Computed values

[DFT-PBE] C5Nb2Si3 (space group P3m1): unit cell volume = 120.3 Å³, number of formula units Z = 1
[SevenNet-0 (machine-learned potential)] HfO8SiSn2 (space group Immm): unit cell volume (Z = 2) = 275.2 Å³, volume per atom = 11.46 Å³
[MACE-MPA-0 (machine-learned potential)] TiSi2C3 (space group P3m1): unit cell volume (6 atoms) = 68.43 Å³
[DFT-PBEsol] GeO4Si (space group Cmmm): unit cell volume = 103.4 Å³, number of atoms in the cell = 12
[MACE-MPA-0 (machine-learned potential)] PtAu4In (space group P-6m2): unit cell volume (6 atoms) = 110.7 Å³, volume per atom = 18.45 Å³
[EAM (force field)] CuFe2Pt3 (space group P4/mmm): unit cell volume = 76.99 Å³, number of atoms in the cell = 6, volume per atom = 12.83 Å³
[DFT-PBE] CsCl-type YZn: unit cell volume = 45.48 Å³, number of formula units Z = 1
[DFT-r2SCAN] Au14C16PSZr32 (space group P21/m): unit cell volume (Z = 2) = 2154 Å³, volume per atom = 16.83 Å³
[DFT-r2SCAN] Cs3Hf4KTe8 (space group R3m): unit cell volume (hexagonal axes) = 1616 Å³, number of atoms in the cell = 48
[DFT (LDA)] WAg2Cu (space group I4/mmm): unit cell volume = 117.4 Å³, number of formula units Z = 2
[DFT-r2SCAN] Ba2Au4Zn3Bi (space group P-4m2): unit cell volume = 241.5 Å³, number of formula units Z = 1
[DFT-HSE06] AgIn2LiSSe3 (space group P1): unit cell volume (8 atoms) = 211.1 Å³
[DFT-PBE] GaGd3S6 (space group Cmc21): unit cell volume = 950.0 Å³, number of atoms in the cell = 40
[PBEsol+D3(BJ)] Al2InGa2As5 (space group Cm): unit cell volume (20 atoms) = 465.0 Å³
[HISS] AgF2Na (space group P21/m) (remark: doubtful): unit cell volume = 110.8 Å³, number of atoms in the cell = 8
[DFT-r2SCAN] L12 ScAl3 (space group Pm-3m): unit cell volume (Z = 1) = 68.20 Å³
[r2SCAN+rVV10+SOC] CsSrBr3 (space group Pnma): unit cell volume (20 atoms) = 750.6 Å³, volume per atom = 37.53 Å³
[DFT-PBEsol] SrMg2P2 (space group P-3m1): unit cell volume (5 atoms) = 113.8 Å³
[DFT-PBEsol] B2 AuY (space group Pm-3m): unit cell volume = 44.62 Å³, number of atoms in the cell = 2
[DFT-r2SCAN] LaIr2B2 (space group Fddd): unit cell volume = 613.2 Å³, number of atoms in the cell = 40
[r2SCAN+rVV10] Al2S3 (aluminium sulphide) (space group Cmc21): unit cell volume (20 atoms) = 391.4 Å³
[DFT-PBE] BaO8SeV2 (space group Pnma): unit cell volume = 717.1 Å³, number of atoms in the cell = 48
[DFT-r2SCAN] CSbTi2 (space group P63/mmc): unit cell volume = 119.4 Å³, number of formula units Z = 2, volume per atom = 14.92 Å³
[PET-OMat-S (machine-learned potential)] MgPb2S3 (space group P-3m1): unit cell volume (Z = 1) = 143.1 Å³